First-principles data

MnCoB₂ (Amm2) was studied in r2SCAN+SOC, where its m_orb(Co) for M ∥ a equals 0.024 μ_B and its m_orb(Co) for M ∥ c equals 0.032 μ_B.
Within r2SCAN+SOC, TiNiRhSn (I4̄m2) is found to have a m_orb(Ni) for M ∥ c of 0.045 μ_B and a m_orb(Ni) for M ∥ a of 0.028 μ_B.
NbMn3Rh4 (P4/mmm) was studied in r2SCAN+SOC, where its m_orb(Nb) for M ∥ c equals 0.000 μ_B and its m_orb(Nb) for M ∥ a equals -0.003 μ_B.
Mn₂FePt (I4̄m2) was studied in r2SCAN+SOC, where its m_orb(Fe) for M ∥ c equals 0.056 μ_B, its m_orb(Pt) for M ∥ c equals 0.037 μ_B and its m_orb(Pt) for M ∥ a equals 0.048 μ_B.
CrRh₄IrGa₂ (P4/mmm) was studied in r2SCAN+SOC, where its m_orb(Rh) for M ∥ c equals 0.008 μ_B and its m_orb(Rh) for M ∥ a equals 0.008 μ_B.
NbV₂Au₂ (I4/mmm) was studied in r2SCAN+SOC, where its m_orb(V) for M ∥ [110] equals -0.040 μ_B, its m_orb(Au) for M ∥ [110] equals 0.008 μ_B and its m_orb(V) for M ∥ c equals -0.028 μ_B.
Within r2SCAN+SOC, Ni₂RhZn (Cmmm) is found to have a Ni orbital moment for magnetization along the b axis of 0.028 μ_B and a m_orb(Ni) for M ∥ a of 0.025 μ_B.
Within r2SCAN+SOC, ZrFe (Pm3̄m) is found to have a m_orb(Fe) for M ∥ c of 0.022 μ_B.
CrMn2InN (P4/mmm) was studied in r2SCAN+SOC, where its m_orb(N) for M ∥ c equals -0.003 μ_B and its m_orb(N) for M ∥ a equals -0.001 μ_B.
ScCrPd₄Ga₂ (P4/mmm) was studied in r2SCAN+SOC, where its m_orb(Pd) for M ∥ c equals 0.004 μ_B and its m_orb(Pd) for M ∥ a equals 0.000 μ_B.
Within r2SCAN+SOC, SrCoRhO₆ (P1) is found to have a cobalt orbital moment m_orb for the [0.91 −0.93 1] spin direction of 0.028 μ_B, a rhodium orbital moment m_orb for the [0.91 −0.93 1] spin direction of 0.015 μ_B, a cobalt orbital moment m_orb for the [−0.96 1 0.78] spin direction of 0.032 μ_B and a rhodium orbital moment m_orb for the [−0.96 1 0.78] spin direction of 0.017 μ_B.
Within r2SCAN+SOC, FeRh₂Ir₉ (P4/mmm) is found to have a m_orb(Fe) for M ∥ c of 0.089 μ_B, a m_orb(Rh) for M ∥ c of 0.002 μ_B, a m_orb(Fe) for M ∥ a of 0.083 μ_B and a m_orb(Rh) for M ∥ a of -0.013 μ_B.